Compound	Space group	Case	Method	Result
Ta3Nb2W	Imma	-	r2SCAN	elastic constant C44 55.3 GPa; elastic constant C55 69.0 GPa; elastic constant C66 54.8 GPa
AuBiS2	R-3m	-0.75% biaxial strain in the (0001) plane	WC	volume 28 Å³ per atom